DFT results

Task: estimate the DFT-HSE06 result for orthorhombic PON (P212121, orthorhombic).
Answer: total spin moment 0.00 μB per formula unit

Q: What does DFT (LDA) give for tetragonal TiMnCo4Pb2 (P4/nmm, tetragonal) (remark: another spin order may be lower)?
A: The magnetic moment per formula unit is 6.92 μB.

Task: estimate the DFT-HSE06 result for antifluorite Li2Te (Fm-3m).
Answer: magnetic moment per formula unit 0.00 μB

Task: estimate the r2SCAN+rVV10 result for orthorhombic CuMgZn8S9Cl (Pmc21, orthorhombic).
Answer: total spin moment 0.00 μB/formula unit

Q: What does HSEsol give for CaCr2O5 (P21/m) (remark: not the ground state)?
A: The magnetic moment is 0.00 μB per formula unit.

Task: estimate the r2SCANh result for rhombohedral AuInO2 (R-3m, rhombohedral).
Answer: total spin moment per formula unit 0.00 μB

Q: What does HSEsol give for LaInSe2 (Fm-3m)?
A: The magnetic moment per formula unit is 0.00 μB.

Task: estimate the DFT-r2SCAN result for cubic Ti2TcFe (Fm-3m, cubic).
Answer: magnetic moment 0.47 μB/formula unit

Task: estimate the r2SCAN+rVV10 result for orthorhombic BaSnS3 (C2221, orthorhombic).
Answer: net magnetic moment 0.00 μB per formula unit

Q: What does DFT-r2SCAN give for orthorhombic Li3Ba2AgTe4 (Pmc21, orthorhombic)?
A: The net moment per formula unit is 0.00 μB.

Q: What does r2SCAN+U give for CuRuO2 (P21/m)?
A: The total magnetic moment is 0.00 μB per formula unit.

Q: What does r2SCAN+rVV10 give for monoclinic ThZr4Ti2TcSe16 (C2/m, monoclinic) (remark: the magnetic order is undecided)?
A: The total magnetic moment per formula unit is 3.00 μB.